First-principles data

r2SCAN+rVV10 gives ordered Bi<sub>2</sub>Te<sub>0.5</sub>S<sub>2.5</sub> (space group P2<sub>1</sub>/m, monoclinic) a cell volume (20 atoms) of 536.8 Å³.
PET-OMAD-S+D3(BJ) (machine-learned potential) predicts that ordered Ga<sub>0.5</sub>Al<sub>0.5</sub>Se (space group P-6m2, hexagonal) has a cell volume of 184.5 Å³ and a number of atoms in the cell of 8.
GGA-PBEsol gives CuZnHgBS<sub>4</sub> (space group I-4, tetragonal) a volume of the unit cell of 278.6 Å³ and a number of formula units Z of 2.
MACE-MPA-0 (machine-learned potential) gives SrInGaO4 (space group Imma) a unit cell volume of 402.7 Å³ and a number of atoms in the cell of 28.
PBE+D3(BJ) gives Sn<sub>2</sub>Ge<sub>2</sub>S<sub>7</sub>Se (space group P3m1, trigonal) a unit cell volume of 255.0 Å³, a number of formula units Z of 1 and a volume per atom of 21.25 Å³.
SevenNet-0 (machine-learned potential) predicts that CdNiC<sub>2</sub>O<sub>6</sub> (space group R-3, rhombohedral) has a cell volume V (hexagonal axes, Z = 3) of 317.0 Å³.
GGA-PBEsol gives rubidium manganese telluride (Rb<sub>2</sub>MnTe<sub>2</sub>) (space group Ibam, orthorhombic) a unit cell volume of 766.1 Å³ and a number of atoms in the cell of 20.
MACE-MPA-0 (machine-learned potential) predicts that intermetallic MoAu (space group R-3m, rhombohedral) has a unit cell volume (hexagonal axes, Z = 3) of 102.7 Å³.
PBE+U predicts that monoclinic Pb2CoWO6 (space group C2/m) has a unit cell volume (Z = 2) of 265.2 Å³ and a volume per atom of 13.26 Å³.
PET-OMAD-S (machine-learned potential) predicts that Zr2AlSi2 (space group Immm) has a cell volume (10 atoms) of 168.8 Å³.
GGA-PBE gives sodalite-type Cd<sub>4</sub>Al<sub>6</sub>O<sub>12</sub>S a volume of the unit cell (46 atoms) of 715.2 Å³.
PET-OMat-S (machine-learned potential) predicts that ordered In<sub>0.6</sub>Ga<sub>0.4</sub>As (space group R3m, rhombohedral) has a unit-cell volume (hexagonal axes, 30 atoms) of 820.9 Å³.
r2SCAN+rVV10 gives Cs<sub>7</sub>Rb<sub>2</sub>Ag<sub>3</sub>As<sub>2</sub>I<sub>6</sub> (space group R-3m, rhombohedral) a conventional cell volume (hexagonal axes) of 2431 Å³, a number of atoms in the cell of 60 and a volume per atom of 40.52 Å³.
PW91 predicts that HfZrVO6 (space group P3m1) has a volume of the unit cell of 93.17 Å³, a number of formula units Z of 1 and a volume per atom of 10.35 Å³.
r²SCAN gives intermetallic RbBaBi (space group P-62m, hexagonal) a cell volume (Z = 3) of 426.2 Å³.
r²SCAN gives Au<sub>2</sub>GeO<sub>3</sub> (space group Cc, monoclinic) a conventional cell volume (Z = 4) of 368.6 Å³ and a volume per atom of 15.36 Å³.
DFT-LDA predicts that intermetallic LiAgCu (space group Imm2, orthorhombic) has a volume of the conventional unit cell of 79.70 Å³ and a number of atoms in the cell of 6.
r²SCAN predicts that Ba3HfSe5 (space group C2/c) has a unit cell volume (Z = 12) of 3406 Å³ and a volume per atom of 31.54 Å³.
PET-OMAD-S (machine-learned potential) gives zirconium palladium silicide (ZrPdSi) (space group Pnma, orthorhombic) a cell volume V (12 atoms) of 192.8 Å³.
r2SCAN-L predicts that intermetallic Nb<sub>3</sub>Cu (space group Pm-3n, cubic) has a unit cell volume of 133.9 Å³ and a number of atoms in the cell of 8.
PET-OMAD-S (machine-learned potential) predicts that intermetallic BaMgGa<sub>3</sub> (space group I-4m2, tetragonal) has a unit cell volume of 230.6 Å³ and a number of atoms in the cell of 10.
SevenNet-0 (machine-learned potential) predicts that intermetallic TaPdZn<sub>2</sub> (space group P4/mmm, tetragonal) (remark: doubtful: it relaxed to a cell whose proportions differ from the given one's by over 8%) has a cell volume V of 61.70 Å³ and a number of atoms in the cell of 4.
DFT-LDA predicts that intermetallic NiSn<sub>2</sub> (space group Fm-3m, cubic) has a conventional cell volume (12 atoms) of 231.5 Å³ and a volume per atom of 19.29 Å³.
GGA-PBEsol predicts that Hg<sub>2</sub>Mg<sub>7</sub>ZnSe<sub>2</sub>Te<sub>8</sub> (space group Cm, monoclinic) has a volume of the unit cell of 1264 Å³, a number of formula units Z of 2 and a volume per atom of 31.61 Å³.
r²SCAN gives Ga4O5 (space group C2/m) a volume of the unit cell (36 atoms) of 421.9 Å³.
PBE+U gives cesium rubidium manganese fluoride (CsRb<sub>2</sub>Mn<sub>2</sub>F<sub>7</sub>) (space group I4/mmm, tetragonal) a unit-cell volume of 432.2 Å³ and a number of atoms in the cell of 24.
SevenNet-l3i5+D3(BJ) (machine-learned potential) predicts that In5P3As2 (space group C2) has a unit cell volume of 536.1 Å³, a number of atoms in the cell of 20 and a volume per atom of 26.80 Å³.
PBEsol+D3 predicts that La<sub>2</sub>SSeH<sub>2</sub> (space group P-3m1, trigonal) has a cell volume (Z = 1) of 106.7 Å³.
MACE-MPA-0 (machine-learned potential) gives titanium palladium silicide (TiPdSi<sub>2</sub>) (space group Pmn2<sub>1</sub>, orthorhombic) a cell volume V (8 atoms) of 113.8 Å³.
SevenNet-0 (machine-learned potential) gives ordered Na<sub>0.5</sub>Li<sub>0.5</sub>NbO<sub>3</sub> (space group R32, rhombohedral) a unit cell volume (hexagonal axes, 30 atoms) of 355.0 Å³.
r²SCAN predicts that radium strontium titanium oxide (RaSrTi<sub>2</sub>O<sub>6</sub>) (space group I4mm, tetragonal) has a conventional cell volume (Z = 2) of 257.8 Å³ and a volume per atom of 12.89 Å³.
r²SCAN predicts that intermetallic Zr<sub>3</sub>Re<sub>2</sub> (space group I4/mmm, tetragonal) has a volume of the conventional unit cell (Z = 2) of 191.0 Å³.